Computed values

formula, space group, theory, L* value, CIE 1976 a* coordinate, yellowness (b*), "CIE 1976 a,b chroma"
As5Se8, F-43m, r²SCAN+rVV10, 71, -2, -8, 8
Mg8In2Sb, C2/m, r²SCAN, 91, 0.00, -1, 1
Cr2RuC, R3m, r²SCAN, 86, 0.00, 1, 1
DyZnIn, P6_3/mmc, r²SCAN, 71, 4, -1, 4
Nb2V2GeSi, P4mm, r²SCAN, 79, -2, 2, 2
LaMgGa2, Pnma, r²SCAN, 77, -1, 0.00, 1
MgCoSi3, Cmmm, r²SCAN, 72, 3, 2, 4
SrPd4Bi2, P4_2/mnm, r²SCAN, 80, 3, 8, 8
Ce, Cmcm, r²SCAN, 86, 0.00, 2, 2
NbRhPtCu, I-4m2, r²SCAN, 79, 0.00, 0.00, 1
Sc3MgAu2, Pmc2_1, r²SCAN, 73, 3, -1, 3
La6AgAl5, Cmmm, r²SCAN, 81, 1, -6, 6
Ta4BSe5, C2/m, r²SCAN, 74, -3, 8, 9
Hf3Cu4Zn2, C2/m, r²SCAN, 82, -3, 7, 8
La6Sb2PSe3, C2/m, r²SCAN+rVV10, 60, -4, -2, 4
SrAu4Ga2Sn, R-3m, r²SCAN, 89, 2, -3, 4